compound & space group & system & method & metastable (+4/+3) level relative to the valence band maximum [eV] & metastable (+4/+3) level's depth below the conduction band minimum [eV] & metastable (+3/+2) level relative to the valence band maximum [eV] & metastable (+3/+2) level's depth below the conduction band minimum [eV] & metastable (0/−1) level relative to the valence band maximum [eV] & metastable (0/−1) level's depth below the conduction band minimum [eV] \\
\hline
HfO2 & Pca21 & V_O–V_O pair & DFT-HSE06 & 3.78 & 2.30 & 3.56 & 2.53 & 5.17 & 0.91 \\